First-principles data

r²SCAN+rVV10 shifted to the HSE06 gap predicts that CsNpSe2 (P6_3/mmc, no. 194) has a calculated onset above band gap of 0.25 eV, an onset of direct absorption at 10 per μm of 2.03 eV and an efficiency of an ideal solar cell 0.5 μm thick by direct absorption of 24.4 %.

r²SCAN, at 300 K with vibrations predicts that GdRhTe (F-43m, no. 216) has a volume at 300 K with vibrations by r2SCAN of 23.61 Å³ per atom.

r2SCAN gives Y2GaN3 (Immm, no. 71) a mean electronic relative permittivity of 8.513 and a long-wavelength refractive index (mean over directions) of 2.918.

TM predicts that Pd3CuAu2In6 (R-3) has a formation energy of -0.2 eV/atom.

SevenNet-0 (machine-learned potential) predicts that FeCo2Ru5 (Cmmm, no. 65) (remark: not the ground state; doubtful: it relaxed to a cell whose proportions differ from the given one's by over 8%) has a bulk modulus of 264 GPa.

PET-OMat-S (machine-learned potential) gives WV2N (C2/m, no. 12) a lowest optical phonon at the zone centre (negative if imaginary) of 169.4 cm⁻¹.

r²SCAN+U gives NiCo(TeO3)2 (C2) (at 600 K) a median speed (heat carriers along the worst direction) of 1.5 km/s and a median lifetime (heat carriers along the worst direction) of 3.5 ps.

r²SCAN+rVV10 shifted to the HSE06 gap predicts that RaIn2Te4 (I422, no. 97) has a calculated onset above band gap of 0.87 eV, an onset of direct absorption at 10 per μm of 2.67 eV, a direct absorption at 589 nm of 0.050 per μm and an efficiency of an ideal solar cell 0.5 μm thick by direct absorption of 8.7 %.